Calculated properties

Q: What does r2SCAN with HSE06 band edges give for V vacancy in Bi4V2O11 in P-1?
A: The transition level above valence band (+1/0) is 0.81 eV, the transition level below conduction band (+1/0) is 2.49 eV, the transition level above valence band (0/-1) is 1.32 eV, the transition level below conduction band (0/-1) is 1.98 eV, the transition level above valence band (-1/-2) is 1.39 eV and the transition level below conduction band (-1/-2) is 1.92 eV.

Task: estimate the DFT (r2SCAN) result for melt-quenched amorphous Fe52Co21B27 (at.%) (remark: a learned potential made the glass).
Answer: density 7.454 g/cm³, mean coordination 11.975, mean bond length 2.413 Å and formation energy -0.023 eV/atom

Q: What does PET-MAD-S 1.6 (machine-learned potential) give for ZrPdAl in #74?
A: The volume is 16.9 Å³ per atom.

Task: estimate the DFT (r2SCAN) result for YScO2S in #99 (at a temperature of 600 K).
Answer: median free path (heat carriers) 23 nm, median speed (heat carriers) 3.4 km/s and median lifetime (heat carriers) 6.2 ps